Simulation summary

| formula | symmetry | functional | result |
|---|---|---|---|
| KNiBr3 | P63/mmc | r²SCAN+U+rVV10 | ab-plane hole mass 1.5 m₀; m*_h,∥c 7.3 m₀ |
| monoclinic holmium tantalate | C2/c | r²SCAN | hole effective mass at 14° from the normal to the ab plane 1.2 m₀; hole effective mass at 14° from the a axis 3.1 m₀; hole effective mass along the b axis 6.5 m₀ |
| AgGeCl3 | R3c | r²SCAN+rVV10 | ab-plane hole mass 1.5 m₀; m*_h,∥c 1.2 m₀ |
| triclinic NbMoBr6Cl4 | P1 | r²SCAN+U+rVV10 | hole effective mass at 9° from [110] 4.4 m₀; hole effective mass at 11° from [1−10] 10 m₀; hole effective mass at 12° from the normal to the ab plane 12 m₀ |
| tetragonal Cs2USBr5 | I4mm | r²SCAN+U | ab-plane hole mass 7.9 m₀; m*_h,∥c 2.0 m₀ |
| BaBi2Mo4O16 | C2/c | r²SCAN | m*_h,a 1.1 m₀; hole effective mass along the b axis 3.1 m₀ |
| orthorhombic Na2ZnSi2O6 | Fdd2 | r²SCAN | m*_h,a 7.9 m₀; hole effective mass along the b axis 12 m₀; m*_h,∥c 13 m₀ |
| RbYSe4 | P4/nbm | r²SCAN+rVV10 | ab-plane hole mass 0.31 m₀ |
| C8H9I3O2Te | P-1 | r²SCAN+rVV10 | hole effective mass at 6 degrees from the crystallographic c direction 0.48 m₀; m_h* (21° from b) 5.2 m₀ |
| monoclinic BaTiSiO5 | C2/c | r²SCAN | m_h* (11° from a*) 0.90 m₀; hole effective mass along the b axis 5.4 m₀; hole effective mass at 11 degrees from the crystallographic c direction 6.6 m₀ |
| monoclinic AgMg(SeO3)2 | C2/m | r²SCAN | hole effective mass along the b axis 5.3 m₀; hole effective mass at 2 degrees from the crystallographic c direction 5.5 m₀ |
| tetragonal InCrSbO6 | P42nm | r²SCAN+U | ab-plane hole mass 2.7 m₀; m*_h,∥c 5.2 m₀ |
| triclinic C7H7Ag2BrO8S | P-1 | r²SCAN+rVV10 | hole effective mass at 10° from [10−1] 4.9 m₀; hole effective mass at 16° from [101] 10 m₀ |
| trigonal Sn2As2Te5 | P-3m1 | r²SCAN+rVV10 | ab-plane hole mass 0.090 m₀; m*_h,∥c 0.18 m₀ |
| trigonal GaSF | P3m1 | r²SCAN+rVV10 | ab-plane hole mass 2.1 m₀; m*_h,∥c 1.7 m₀ |
| rhombohedral YCu3S3 | R-3 | r²SCAN | ab-plane hole mass 0.56 m₀; m*_h,∥c 1.4 m₀ |
| monoclinic Sr5N2S2 | C2/m | r²SCAN+rVV10 | hole effective mass along the b axis 1.5 m₀; m_h* (5° from a*) 2.7 m₀; hole effective mass at 5 degrees from the crystallographic c direction 8.9 m₀ |
| CoS6F2 | P-1 | r²SCAN+rVV10 | hole effective mass at 9° from [1−11] 2.1 m₀; m_h* (31° from a*) 3.0 m₀; hole effective mass at 15° from [011] 6.3 m₀ |
| tetragonal Fr2NiBr5 | I4mm | r²SCAN+U+rVV10 | ab-plane hole mass 1.5 m₀; m*_h,∥c 6.7 m₀ |
| TlAg2TcCl8 | P-1 | r²SCAN+rVV10 | hole effective mass at 5 degrees from the crystallographic c direction 0.26 m₀; hole effective mass at 10° from [1−10] 1.3 m₀ |
| CeZrN2Te | P21/m | r²SCAN | hole effective mass along the b axis 0.27 m₀; hole effective mass at 17° from [101] 1.2 m₀; hole effective mass at 10° from [10−1] 2.3 m₀ |
| rhombohedral Cd2GeI6 | R-3m | r²SCAN+rVV10 | ab-plane hole mass 0.93 m₀ |
| tetragonal Rb2Pa2O5F2 | I4/mmm | r²SCAN | ab-plane hole mass 0.64 m₀ |
| tetragonal Cs3MgF5 | I4/mcm | r²SCAN | ab-plane hole mass 1.9 m₀ |